Computed values

| compound | symmetry | method | remark | RPBE activation energy for N$_2$ dissociation from the gas phase [eV] | dissociation barrier of adsorbed N$_2$ (RPBE) [eV] | E$_{TS}$ for N$_2$ dissociation in RPBE [eV] | RPBE energy of N$_2$ fragments coadsorbed on neighboring sites [eV] |
|---|---|---|---|---|---|---|---|
| Ce$_4$FeCo$_3$Si$_4$ (001) surface | P-42m | RPBE | on (001), next to Ce and Si | 0.13 | 0.74 | 0.13 | -2.23 |